Computed values

Q: What does PBEsol give for Ti3WNi2 [P4/mmm]?
A: The stiffness matrix element C33 is 244.8 GPa, the stiffness matrix element C44 is 57.29 GPa, the polarization-averaged intraband plasma energy is 4.442 eV, the free-carrier plasma energy in the ab plane is 4.701 eV, the c-axis Drude plasma frequency is 3.873 eV and the orientation-averaged ρλ product is 8.173 10⁻¹⁶ Ω m².

Q: What does r2SCAN give for the Cd/CdZnTe2(110) interface?
A: The areal energy density of the interface is 0.49 J m⁻².